Computed values

Compound	Symmetry	Theory	Remark	Result
SrMg2Bi2	P-3m1	PBE	-	volume of the unit cell (Z = 1) 163.5 Å³; volume per atom 32.70 Å³
ordered SnSe0.5S1.5	R-3m	PBEsol	-	conventional cell volume (hexagonal axes, 36 atoms) 862.9 Å³
RuIn2	P4/mmm	HSE06	-	unit-cell volume 62.70 Å³; number of atoms in the cell 3
wurtzite-derived zinc silicon nitride	-	optB86b-vdW	-	unit-cell volume (Z = 4) 166.6 Å³; volume per atom 10.41 Å³
MgGa14Sn	Amm2	r2SCAN	-	conventional cell volume (Z = 2) 617.0 Å³
hexagonal diamond (carbon)	-	PBEsol	-	unit-cell volume 22.48 Å³; number of atoms in the cell 4; volume per atom 5.620 Å³
HfTaN2	P-6m2	PET-OMat-S (machine-learned potential)	-	cell volume V (Z = 1) 45.45 Å³
rock-salt GeSe	Fm-3m	PBEsol	-	cell volume (8 atoms) 172.0 Å³; volume per atom 21.50 Å³
HfZrTaN3	P2_1/m	revPBE	-	unit-cell volume (Z = 2) 140.8 Å³; volume per atom 11.73 Å³
Na4InI5	Immm	HSE06	-	unit cell volume 727.1 Å³; number of formula units Z 2
Mn3Ta2O8	I4_1/a	LDA	-	cell volume V (Z = 8) 1170 Å³
TaRh	P4/mmm	PET-OMat-S (machine-learned potential)	-	unit cell volume 31.86 Å³; number of atoms in the cell 2
ordered Sn1.5Ge1.5N4	R3	PET-MAD-S 1.6 (machine-learned potential)	-	volume of the conventional unit cell (hexagonal axes, 42 atoms) 553.8 Å³
W3CAs	Cmcm	r2SCAN	-	unit cell volume (Z = 4) 274.1 Å³; volume per atom 13.70 Å³
zinc-blende ZnS	-	AFQMC	-	unit-cell volume (Z = 4) 156.6 Å³; volume per atom 19.58 Å³
pilsenite (Bi4Te3)	-	r2SCAN+D4	-	conventional cell volume (hexagonal axes) 700.4 Å³; number of formula units Z 3
B2 barium monotelluride	-	HSE06	-	unit cell volume (Z = 1) 75.34 Å³
Mn2PbO4	Ama2	PBE+U	-	unit cell volume (Z = 4) 459.5 Å³; volume per atom 16.41 Å³
Y2PtGa3	Cm	r2SCAN	-	unit cell volume 238.2 Å³; number of atoms in the cell 12
PtCu3Al3	R3m	SOGGA	-	cell volume V (hexagonal axes, Z = 3) 282.4 Å³; volume per atom 13.45 Å³
Li2PtGa	F-43m	LDA	-	cell volume V 206.1 Å³; number of atoms in the cell 16; volume per atom 12.88 Å³
Ba2SrWO6	C2/m	vdW-DF	-	conventional cell volume 333.0 Å³; number of atoms in the cell 20; volume per atom 16.65 Å³
L21-TiNi2Al	-	PBEsol	-	conventional cell volume (Z = 4) 198.0 Å³
Sr2SnB6S12	R-3	r2SCAN	-	cell volume (hexagonal axes, 63 atoms) 1373 Å³; volume per atom 21.80 Å³
MoV2N	P4/nmm	r2SCAN	-	unit cell volume (8 atoms) 92.93 Å³
LaTiPt2	Fm-3m	PBEsol	not the ground state	unit cell volume (16 atoms) 314.1 Å³; volume per atom 19.63 Å³
ZnAl2GeN4	I-42m	WC	-	conventional cell volume (16 atoms) 175.9 Å³
NbTaN2	P-6m2	MS2	-	unit cell volume (4 atoms) 42.93 Å³
ordered Mg0.0625Zn1.9375OSe	C2	r2SCANh	-	unit cell volume 2098 Å³; number of atoms in the cell 128; volume per atom 16.39 Å³
CuAsS2	Pnma	r2SCAN	-	cell volume V (16 atoms) 312.0 Å³
Zr4C3N	Pm-3m	PBEsol	-	volume of the unit cell 99.93 Å³; number of formula units Z 1; volume per atom 12.49 Å³
Sr4Zr3PbO12	P-1	PBEsol	-	unit cell volume 277.5 Å³; number of formula units Z 1